{"formula": "Ag9Al5Ga", "sg": "R3", "xc": "r²SCAN", "volume [Å³/atom]": 18.0}